First-principles data

formula	symmetry	system	theory	result
Re24Sc5	I-43m	-	r2SCAN meta-GGA	Sc-3d N(E_F) per eV per Sc atom 0.26; Re-5d N(E_F) per eV per Re atom 0.43
AgSc(SeO4)2	C2/m	-	r2SCAN meta-GGA	heat of formation -1.3 eV per atom
Al2Cu3Pt2	R3m	-	PET-OMAD-S (machine-learned potential)	lowest zone-center optical phonon frequency (negative if imaginary) 41.35 1/cm
CuNaS3Zr	Cmcm	Ni on the Zr site	r2SCAN with HSE06 band edges	(-/0) defect level above the top of the valence band 0.28 eV; (-/0) defect level below the bottom of the conduction band 1.12 eV; (2-/-) defect level above the top of the valence band 0.54 eV; (2-/-) defect level below the bottom of the conduction band 0.86 eV